First-principles data

compound, space group, system, method, result
Au12S5Br2, I-42m, -, r2SCAN+rVV10, magnetic moment per atom 0.00 μB per atom
KLaHf2O6, "I-42m, no. 121", uniaxial [001] strain of +1.5%, vdW-DF, computed band gap 3.66 eV
LiBaLaWO6, I-4, -, DFT-HSE06, computed direct gap Eg^dir 4.73 eV; mass density 7.23 g/cm3
TiNbSi4, F222, "Hf substituting for Ti, 1 in 6", DFT-PBEsol, substitutional energy 0.25 eV